When Hf2TiSiC4 (P3m1) (P3m1 order with 30% unlike pairs) is calculated with DFT-LDA (remark: doubtful), the hole mass (harmonic mean over directions) is 2.034 m_e.

We ran DFT (PBEsol) on YZrIn2 (Fm-3m) and found that its lowest optical phonon at the zone centre (negative if imaginary) is 120.7 cm⁻¹.

When trigonal C2CrMo2N2Nb (P-3m1, trigonal) (+3% uniaxial strain along [11-20]) is calculated with PET-OMat-S (machine-learned potential), the volume is 10 Å³ per atom.

We ran r2SCAN meta-GGA on tetragonal Mo2Ta3 (I4/mmm, tetragonal) and found that its elastic constant (C11) is 362 GPa, its elastic constant (C12) is 157 GPa, its elastic constant (C13) is 169 GPa, its elastic constant (C33) is 353 GPa, its elastic constant (C44) is 47.1 GPa and its elastic constant (C66) is 46.1 GPa.

We ran G0W0 from r2SCAN (with r2SCAN's spin-orbit coupling added) on monoclinic As2S2Sr3Zn2 (C2/c, monoclinic) and found that its calculated least direct gap by G0W0 with spin-orbit coupling is 2.82 eV and its calculated excess of the least direct gap over the band gap by G0W0 with spin-orbit coupling is 0.00 eV.

We ran r2SCAN meta-GGA on monoclinic AlS2Tl (C2/c, monoclinic) and found that its lowest optical phonon at the zone centre (negative if imaginary) is 29.75 cm⁻¹.

We ran r2SCAN+U shifted to the HSE06 gap on monoclinic Mn2O6SbV (P21/c, monoclinic) and found that its onset of direct absorption at 1 per μm is 3.26 eV, its calculated onset above band gap is 0.13 eV, its onset of direct absorption at 10 per μm is 3.31 eV, its direct absorption at 589 nm is 0.00 per μm and its efficiency of an ideal solar cell 0.5 μm thick by direct absorption is 1.4 %.

When holes in monoclinic Hf2S6Te (C2/m, monoclinic) is calculated with r2SCAN+SOC (remark: The undoped crystal's own electrons and holes change the coefficient by 10 μV/K or more up to 10¹⁸ per cm³ at 900 K, and the second set's often at heavier doping and lower temperature too. Those values hang on the gap, and on giving electrons and holes the same relaxation time. r2SCAN usually makes a gap too narrow. HSE06 gives these bands a gap of 1.75 eV), the Seebeck coefficient at 600 K (doping 1e+18 per cm³) is 692 μV/K, the Seebeck coefficient at 600 K (doping 1e+19 per cm³) is 494 μV/K, the Seebeck coefficient at 600 K (doping 1e+20 per cm³) is 297 μV/K and the Seebeck coefficient at 600 K (doping 1e+21 per cm³) is 107 μV/K.